Calculated properties

| Compound | Space group | Case | Functional | Remark | Result |
|---|---|---|---|---|---|
| Rb₃ZrSb₂Te₆ | C2/m | - | r²SCAN+rVV10 | - | Zr-projected spin moment magnitude from a calculation with spin-orbit coupling 0.49 μB; net μ_spin (SOC) 0.97 μB per formula unit |
| Ba₂Pt₆BP | R-3m | - | r2SCAN meta-GGA | - | N(E_F) including spin-orbit coupling 0.37 per eV per atom |
| RhAu₂Zn | P4/mmm | - | r2SCAN meta-GGA | - | average Bader charge of Rh -0.08 e; average Bader charge of Au -0.29 e; average Bader charge of Zn 0.66 e |
| LuAM (Lu₄Al₂O₉) | - | Hᵢ center | r2SCAN meta-GGA | - | binding energy of a single interstitial H atom -2.22 eV; change in cell volume induced by one extra hydrogen atom 0.9 Å³; change in the cell's net magnetic moment due to a single hydrogen interstitial 1 μB |
| Sr₃V₂O₃S₄ | P6₃ | - | r2SCAN meta-GGA | - | energy separation between the spin-up and spin-down valence band maxima 0.78 eV; spin splitting between the conduction band edges 0.49 eV |
| K₂InPuCl₈ | P2/m | - | r²SCAN+rVV10 | - | ΔE_f -2.0 eV/atom |
| Hf₂(PO₄)₂(SeO₄) | Cc | - | r2SCAN meta-GGA | - | ΔE_hull 0.0 meV/atom; energy of cohesion 5.83 eV/atom; theoretical density 4.33 g/cc; ΔH_f (incl. SOC) -2.525 eV/atom |
| W₃MoSe₂Te₆ | P3m1 | +2.4% [1-100] uniaxial strain | rVV10 | without LO-TO splitting | highest Γ-point phonon frequency 274 cm^-1 |
| Ag₂SnF₇ | C2/c | - | r2SCAN meta-GGA | - | net magnetization 0.086 T |
| SnS₂ | R-3m | N(S) center, Wyckoff position 6c at (0, 0, 0.14) | r²SCAN+rVV10 with HSE06 band edges | - | transition level ε(2+/+) measured from the VBM 0.27 eV; transition level ε(2+/+) measured down from the CBM 2.00 eV; transition level ε(+/0) measured from the VBM 0.72 eV; transition level ε(+/0) measured down from the CBM 1.54 eV; transition level ε(0/-) measured from the VBM 1.34 eV; transition level ε(0/-) measured down from the CBM 0.92 eV |
| SrCu₂Al₃ | Cmcm | - | r2SCAN meta-GGA | - | average energy of a set of vacancies 1.47 eV |
| HfZrTiNi₄As₄ | Pm | - | r2SCAN meta-GGA | - | main component V_zz of the EFG tensor at Hf -13.9 ×10²¹ V/m²; η of the EFG at Hf 0.93; Hf NQCC (absolute value) 1132 MHz; frequency of the uppermost Hf NQR line 220 MHz; main component V_zz of the EFG tensor at Zr -2.83 ×10²¹ V/m²; η of the EFG at Zr 0.52 |